formula & symmetry & method & remark & result \\
\hline
Fe1 Ni9 V2 & P4/mmm, no. 123 & r2SCAN meta-GGA & - & total magnetic moment 6.14 μB per formula unit \\
SrTiF6 (strontium hexafluorotitanate) & R-3m, no. 166 & r²SCAN+U & - & net magnetic moment 0.00 μB/formula unit \\
Nb31C32 & Pm-3m & r2SCAN meta-GGA & - & total magnetic moment 0.00 μB/formula unit \\
CoAl24B7N32 & P1 & r2SCAN meta-GGA & the magnetic order is undecided & net magnetic moment 4.00 μB/formula unit \\
Au5 Cr3 & Cmmm, no. 65 & GAM & not the ground state & net magnetic moment 13.12 μB/formula unit \\
Ca1 Co1 Cu1 Ti1 V1 & Imm2, no. 44 & r2SCAN meta-GGA & - & net magnetic moment per formula unit 0.85 μB \\
O6 Te1 Tl1 V1 & P-31c, no. 163 & r2SCAN meta-GGA & - & magnetic moment 0.00 μB per formula unit \\
Br1 Ca2 I1 O4 Si1 Sn1 & P-1, no. 2 & r²SCAN+rVV10 & - & total magnetic moment 0.00 μB/formula unit \\
As1 Cu2 Mn2 Pb1 & P4mm, no. 99 & PW91 & another spin order may be lower & net moment 7.97 μB/formula unit \\
Ba2 Ni1 O6 U1 & Fm-3m, no. 225 & r2SCAN meta-GGA & the magnetic order is undecided & magnetic moment 0.00 μB per formula unit \\
Cr4AgZnTe5Se3 & Cm & HSE06 hybrid DFT & another spin order may be lower & net magnetic moment per formula unit 11.59 μB \\
Cu2 Nb3 Pb2 & P4/mmm, no. 123 & r2SCAN meta-GGA & - & net magnetic moment 0.00 μB/formula unit \\
Mn1 Np2 O6 & Immm, no. 71 & r²SCAN+U & - & net moment 0.00 μB per formula unit \\
Al1 Ba4 Ge3 & Pmm2, no. 25 & r2SCAN meta-GGA & - & total magnetic moment 0.74 μB/formula unit \\
NaAlS2 & I-42d & r2SCAN meta-GGA & - & magnetic moment per formula unit 0.00 μB \\
Sr2NiMoO6 (strontium nickel molybdate) & I4/m, no. 87 & r²SCAN+rVV10 & - & net moment 0.00 μB per formula unit \\
C2 Ga2 Mn1 Mo3 & P3m1, no. 156 & HSE06 hybrid DFT & - & magnetic moment per formula unit 2.51 μB \\
Br2 Cl4 Si1 & C2, no. 5 & r²SCAN+rVV10 & - & magnetic moment 0.00 μB per formula unit \\
As2 Ir2 K1 & I4/mmm, no. 139 & r2SCAN meta-GGA & - & net moment per formula unit 0.00 μB \\
BaFe2TiO6 & R3 & TPSS & - & magnetic moment 0.00 μB/formula unit \\
Ba2 Bi1 In1 S5 & Cmc2_1, no. 36 & r2SCAN meta-GGA & - & total spin moment 0.00 μB per formula unit \\
AgCuF3 & Pnma & r2SCAN meta-GGA & - & total spin moment 0.00 μB per formula unit \\
BaPtH4 & Immm & r2SCAN meta-GGA & - & total magnetic moment 0.00 μB/formula unit \\
Pd8Au3 & C2/m & r2SCAN meta-GGA & the magnetic order is undecided & total magnetic moment 2.00 μB/formula unit \\